First-principles data

Compound	Space group	Theory	Remark	Bulk over shear modulus	Longitudinal sound speed [km/s]	Transverse sound speed [km/s]	Mean sound speed [km/s]	Debye temperature [K]	Minimum lattice thermal conductivity [W/(m K)]
Pd₃AuBi₆Sb₂	R-3	r2SCAN+rVV10	metallic, and in good metals electrons carry most of the heat	3.70	3.24	1.44	1.63	165	0.40
Ti₃Rh₄Al₈	Fm-3m	r2SCAN	metallic, and in good metals electrons carry most of the heat	1.62	7.09	4.13	4.58	556	1.4
MgZnS₂	I-42d	r2SCAN	-	2.56	5.86	2.97	3.33	358	0.86
Ag₆AuBi	P-6m2	r2SCAN	metallic, and in good metals electrons carry most of the heat	4.15	3.26	1.39	1.57	176	0.47
ZrNiZnIn	F-43m	r2SCAN	metallic, and in good metals electrons carry most of the heat	2.68	4.81	2.40	2.69	315	0.83
Sc3CoCu2	Cmmm	r2SCAN	metallic, and in good metals electrons carry most of the heat	2.23	5.32	2.82	3.15	369	0.94
calcium plumbate	Pbam	r2SCAN	-	2.00	5.71	3.13	3.49	433	1.2
Zr₄CuAl	P4/mcc	r2SCAN	metallic, and in good metals electrons carry most of the heat	5.01	4.59	1.82	2.07	226	0.62